Simulation summary

Q: What does PET-OMat-S (machine-learned potential) give for RhNi4 (I4/mmm)?
A: The enthalpy of formation is 0.0 eV per atom.

Task: estimate the DFT (r2SCAN) result for CsMo3S3 (P63/m).
Answer: ε1 at 633 nm 12 and absorptive part ε2 of the complex permittivity for 633 nm light 3.0

Task: estimate the DFT-PBEsol result for Sr4CaZn (P4/mmm).
Answer: enthalpy of formation 0.0 eV per atom

As measured, ZnBr2 (I41/acd) has a cohesive energy of 162.6 kcal/mol and a density of 4201 kg/m³ (298 K).
Q: What does r2SCAN+rVV10 give for ZnBr2 (I4_1/acd)?
A: The energy above the convex hull is 0.0 meV per atom, the cohesive energy of the solid is 2.56 eV per atom and the ρ is 4.36 g/cm3.

Q: What does DFT (r2SCAN) give for ErTi2Ga4 (I4/mmm)?
A: The Weiss constant θ without 4f-electron moments is 263 K.

Task: estimate the hybrid DFT (HSE06) result for chalcopyrite ZnGeSb2 (I-42d).
Answer: ρ 5.528 g/cm3, mean NN distance 2.648 Å, length of lattice vector a 6.139 Å, lattice parameter c 12.16 Å and average of the 4 shortest interatomic distances from the Sb site 2.650 Å

Q: What does DFT (r2SCAN) give for ZnS (P3m1)?
A: The Fröhlich α (electrons) is 0.529, the stabilisation energy of the electron polaron is 23 meV and the e⁻ polaron eff. mass is 0.21 mₑ.

Task: estimate the r2SCAN+rVV10 result for a substitutionally disordered alloy of Cd0.938Pd0.062Se (P6_3mc).
Answer: average first-neighbour Cd–Se interatomic distance 2.64 Å and average first-neighbour Pd–Se interatomic distance 2.53 Å

Q: What does r2SCAN+rVV10 with HSE06 band edges give for vanadium at the Zr position in Zr3Sn2Se8 (C2/m) (Wyck. 4h, x/a = 0, y/b = 0.26, z/c = 0.5, allowed chemical potentials that minimize the defect's E_f) (remark: further charges may be stable)?
A: The defect formation energy ΔHD,q (q = +1, EF = EV) is 0.74 eV, the defect formation energy ΔHD,q (q = 0, EF = EV) is 0.70 eV, the defect formation energy ΔHD,q (q = -1, EF = EV) is 0.79 eV and the defect formation energy ΔHD,q (q = -2, EF = EV) is 1.29 eV.

Task: estimate the DFT (r2SCAN) result for ordered Ba0.375Sr0.25Ca0.375 (Immm).
Answer: volume per atom 55 Å³/atom

Q: What does DFT (r2SCAN) give for HfTiP2 (P63mc) (remark: metallic, and in good metals electrons carry most of the heat)?
A: The B/G is 1.52, the speed of longitudinal sound waves is 6.19 km/s, the transverse elastic wave velocity vt is 3.66 km/s, the average acoustic velocity is 4.06 km/s, the Debye temperature is 472 K and the minimum lattice thermal conductivity κ_min is 1.1 W/(m K).

Task: estimate the DFT-PBEsol result for PdNi3 (P6_3/mmc).
Answer: computed electronic band gap 0.0 eV

Q: What does DFT (r2SCAN) give for Ba2Ag3Zn2 (C2/m)?
A: The ε1 at 633 nm is -7.5 and the absorptive part ε2 of the complex permittivity for 633 nm light is 14.

Task: estimate the DFT (r2SCAN) result for Ag4Te3S8 (R-3m).
Answer: Ag 4d orbital occupancy per atom 9.8, DOS-weighted average of E − EF over occupied Ag 4d states -3.79 eV, Te 5s orbital occupancy per atom 2.0, DOS-weighted average of E − EF over occupied Te 5s states -12.02 eV, Te 5p orbital occupancy per atom 3.0 and S 3p orbital occupancy per atom 4.7

Task: estimate the DFT (r2SCAN) result for a (001)-oriented surface of MgTiZn2 (P4/mmm) (terminated by 2 Zn over MgTi).
Answer: E_vac − EF 4.1 eV

Task: estimate the r2SCAN+U result for Cs2K4Fe2O5 (C2/m).
Answer: O 2p orbital occupancy per atom 5.3 and mean energy of the filled oxygen 2p states measured from the valence band edge -1.84 eV